First-principles data

PET-OMAD-S (machine-learned potential) run on alpha-Li2O finished: isotropic average of the lattice thermal conductivity tensor at 300 K = 17.88 W/m-K, directionally averaged lattice thermal conductivity at 300 K without isotope scattering = 18.39 W/m-K
DFT (r2SCAN) run on MgK2Cl4 [I4/mmm] finished: EST(h⁺) = 1.11 eV, self-trapped hole (STH) level above Ev = 3.03 eV
DFT (r2SCAN) run on AgBiO3 [R-3] finished: net magnetization = 0.00 μ_B/atom
DFT (r2SCAN) run on NiGeS [Pmn21] finished: D_calc = 5.98 g/cm3, signed distance to the hull of all other phases (positive above) = -59 meV per atom, cohesive energy Ec = 4.25 eV/atom, electronic DOS g(EF) = 0.10 per eV per atom
DFT (PBEsol) run on ScAuGa [P63mc] (remark: without LO-TO splitting) finished: highest optical phonon frequency at Γ = 252 cm⁻¹
hybrid DFT (HSE06) run on Na2CO3 [C2/c] finished: calculated smallest direct band-gap energy Eg,dir = 6.12 eV
hybrid DFT (HSE06) run on zincblende AgI finished: calculated smallest direct band-gap energy Eg,dir = 2.50 eV [experiment: band gap = 2.8 eV (zincblende)]
PBEsol, at 300 K with vibrations run on AlTi2B2 [Cmmm] finished: atomic volume at 300 K with phonon contributions (PBEsol) = 11.28 Å³ per atom
hybrid DFT (HSE06) run on vacancy-ordered double perovskite TiCs2Br6 finished: calculated smallest direct band-gap energy Eg,dir = 2.78 eV
MS2 run on calcite-type ZnCO3 finished: calculated band-gap energy = 4.09 eV
WC run on cubic BiRb3 (remark: doubtful: the gap is so narrow that the bands may be crossed or inverted) finished: calculated minimum direct band gap = 0.177 eV
DFT (r2SCAN) run on HgKCsTe2 [I-4m2] finished: formation energy = -0.78 eV/atom
DFT (r2SCAN) run on Cu3Sr2O4Cl2 [I4/mmm] finished: D_calc = 4.39 g/cm3, cohesive energy Ec = 4.43 eV/atom
BEEF-vdW run on Ti5CN7 [Pmmm], compare: mixture finished: E_f (BEEF-vdW) = -1.183 eV/atom, Bayesian error estimate for the energy of formation (BEEF-vdW) = 0.187 eV/atom, ensemble spread of the energy of decomposition into competing phases = 46 meV per atom, proportion of ensemble members predicting it to be more stable than the competing-phase mixture = 2 %
r2SCAN+rVV10 with independent particles and r2SCAN+rVV10's gap, where absorption reaches 1 per μm run on demicheleite-(I) (BiSI) [Pnma] finished: optical absorption edge taken at α = 1 μm⁻¹ = 2.10 eV
DFT (r2SCAN) run on FePd2Te2 [Ibam], no spin finished: D_calc = 9.48 g/cm3, cohesive energy Ec = 3.59 eV/atom, electronic DOS g(EF) = 0.541 per eV per atom
r2SCAN+rVV10 run on TaSi2 [I4/mmm] finished: formation energy = -0.40 eV/atom [experiment: TaSi2 (P6222): formation enthalpy = -27.9 kcal/mol (298 K)]
RPBE run on WMo4 [I4/m] finished: DOS near EF (about ±0.2 eV) = 0.558 states/eV per atom
DFT (PBE) run on ordered Sc0.5In0.5N [P-4m2] finished: calculated band-gap energy = 1.22 eV
DFT (PBE) run on MnMgLi2F6 [Pc] finished: calculated band-gap energy = 3.01 eV
DFT (PBE) run on WVZrC2 [R3m] finished: volume = 12.3 Å³ per atom
HSE06+D3 run on WO2Br2 [Cc] finished: net magnetization = 0.00 μ_B/atom
r2SCAN+rVV10 run on Na3CrP2 [Ibam] finished: largest local moment = 2.81 μ_B, spontaneous magnetization = 0.27 T, magnitude of the spin polarisation of the Fermi-level density of states = 100 %, magnetic energy difference ΔE = E_other − EFM (lowest-energy other order) = 7.8 meV per magnetic atom
hybrid DFT (HSE06) run on Bi2TeCl [R-3m] finished: calculated band-gap energy = 0.00 eV